{"formula": "Ta3Sr4NaO12", "sg": "Im-3m, No. 229", "xc": "HSE06", "energy of formation [eV/atom]": -2.95}
{"formula": "DyPd2In", "sg": "Fm-3m", "xc": "r2SCAN", "elastic constant (C11) [GPa]": 153, "elastic constant (C12) [GPa]": 98.1, "elastic constant (C44) [GPa]": 41.4}
{"formula": "BiGa2AlB4O12", "sg": "C2, No. 5", "xc": "DD-RSH-CAM with spin-orbit coupling", "computed band gap [eV]": 5.79}
{"formula": "OsCuBaO6", "sg": "C2, No. 5", "xc": "HSE06", "sizes of the largest moments within atomic spheres (Cu) [μB]": 0.70, "sizes of the largest moments within atomic spheres (O) [μB]": 0.13}
{"formula": "Ga2RaGeSe6", "sg": "P1, No. 1", "xc": "r2SCAN+rVV10", "field gradient Vzz (Ra) [×10²¹ V/m²]": 2.58, "field gradient's asymmetry (Ra)": 0.75, "field gradient Vzz (Ge) [×10²¹ V/m²]": 1.11, "field gradient's asymmetry (Ge)": 0.54, "quadrupole coupling size (Ge) [MHz]": 5.28, "highest NQR line (Ge) [MHz]": 0.859}
{"formula": "MoW2V5", "sg": "I4/mmm, No. 139", "xc": "r2SCAN", "volume [Å³/atom]": 14.1}
{"formula": "Ga9Co2Sr", "sg": "P6/mmm, No. 191", "xc": "r2SCAN", "mean Bader charge (Sr) [e]": 1.40, "mean Bader charge (Co) [e]": -0.67, "mean Bader charge (Ga) [e]": -0.01}
{"formula": "VAuSe2", "sg": "P6_3/mmc, No. 194", "xc": "r2SCAN shifted to the HSE06 gap", "refractive index at 589 nm (across c)": 2.67, "refractive index at 589 nm (along c)": 3.60}
{"formula": "Ir2NiSc3", "sg": "Cmmm, No. 65", "xc": "r2SCAN", "elastic constant (C11) [GPa]": 259, "elastic constant (C12) [GPa]": 101, "elastic constant (C13) [GPa]": 109, "elastic constant (C22) [GPa]": 252, "elastic constant (C23) [GPa]": 106, "elastic constant (C33) [GPa]": 257}
{"formula": "sodium trichloromercurate (NaHgCl3)", "sg": "Pnma, No. 62", "xc": "r2SCAN+rVV10", "energy of formation [eV/atom]": -1.32}
{"formula": "Ti3VFe2", "sg": "P4/mmm", "xc": "r2SCAN", "mean Bader basin volume (Ti) [Å³]": 10.4, "mean Bader basin volume (V) [Å³]": 16.9, "mean Bader basin volume (Fe) [Å³]": 17.1}
{"formula": "NpZn2TlBr8", "sg": "R-3, No. 148", "xc": "r2SCAN+rVV10", "net moment [μB/atom]": 0.33}
{"formula": "Al2In4P5As", "sg": "P3m1, No. 156", "case": "biaxially strained by +0.8% in the (0001) plane", "xc": "HSE06", "strain normal to the (0001) plane [%]": -0.440}
{"formula": "Ga3PdEu", "sg": "Cmcm, No. 63", "xc": "r2SCAN", "electrons per atom (filled shells, Eu 5d)": 1.7, "band centre from the Fermi level (filled shells, Eu 5d) [eV]": -2.92, "electrons per atom (filled shells, Eu 4f)": 6.8, "band centre from the Fermi level (filled shells, Eu 4f) [eV]": -0.34, "electrons per atom (filled shells, Pd 4d)": 9.2, "band centre from the Fermi level (filled shells, Pd 4d) [eV]": -3.47}
{"formula": "Pd2CoTe6", "sg": "C2/m, No. 12", "xc": "r2SCAN+rVV10", "interband ε2 (3 eV)": 11, "interband ε2 (5 eV)": 4.5}
{"formula": "C16H14O10", "sg": "P-1", "xc": "r2SCAN+rVV10", "bulk over shear modulus": 2.60, "longitudinal sound speed [km/s]": 4.29, "transverse sound speed [km/s]": 2.16, "mean sound speed [km/s]": 2.43, "Debye temperature [K]": 350, "minimum lattice thermal conductivity [W/(m K)]": 1.1}
{"formula": "Li3MnV2Se6", "sg": "C2/m", "xc": "r2SCAN", "resistivity times mean free path along worst axis [×10⁻¹⁶ Ω m²]": 75.0, "spin polarisation of current [%]": 100}
{"formula": "NaLiHgO2", "sg": "P4/nmm", "xc": "AFQMC on cohesion (against r2SCAN)", "correction by AFQMC to the cohesive energy [eV per atom]": -0.02}
{"formula": "Zn3Au9Y", "sg": "C2/m, No. 12", "xc": "r2SCAN", "resistivity times mean free path along worst axis [×10⁻¹⁶ Ω m²]": 15.4}
{"formula": "CaScTeSe", "sg": "R3m", "xc": "PET-OMat-S (machine-learned potential)", "elastic constant C44 [GPa]": 43.59, "Poisson's ratio (Hill average)": 0.252, "longitudinal speed of sound in a polycrystal [km/s]": 4.516, "transverse speed of sound in a polycrystal [km/s]": 2.601, "elastic Debye temperature [K]": 291.1}
{"formula": "NbK3Se4", "sg": "Pnma, No. 62", "xc": "r2SCAN+rVV10", "electrons per atom (filled shells, K 3p)": 6.0, "band centre from the valence band top (filled shells, K 3p) [eV]": -13.27, "electrons per atom (filled shells, Nb 4d)": 4.0, "electrons per atom (filled shells, Se 4p)": 4.8, "band centre from the valence band top (filled shells, Se 4p) [eV]": -1.52}
{"formula": "SnGaNi", "sg": "F-43m, No. 216", "xc": "PBEsol+DMFT at 600 K with a fixed double counting, paramagnetic", "paramagnet's gap by DMFT [eV]": 0.0, "mass enhancement by DMFT": 1.09, "electronic heat capacity coefficient γ by DMFT, per formula unit [mJ/(mol K²)]": 2.5, "largest instantaneous local moment along one axis by DMFT [μB]": 0.96, "paramagnet's largest lasting local moment along one axis by DMFT [μB]": 0.03}
{"formula": "Sc3Si5 on AlAs(001)", "xc": "r2SCAN with HSE06 band edges", "remark": "this method failed a lab check: a barrier's change between two contacts on one III–V crystal; this method failed a lab check: a barrier's change between two nitrides or other such compounds on Si or Ge", "electron barrier [eV]": 0.72, "hole barrier [eV]": 1.27}
{"formula": "Au6Ba5", "sg": "Cmmm, No. 65", "xc": "r2SCAN", "absorption of a small sphere in water (400 to 700 nm) [μm²/μm³]": 30, "absorption of a small sphere in water (700 to 1350 nm) [μm²/μm³]": 9.2}